Calculated properties

cubic LaRhTe (#216) by the RPA on a second structure type (on r2SCAN's orbitals) -> relative energy ΔE of the ZrBeSi structure type (RPA) -6 meV atom⁻¹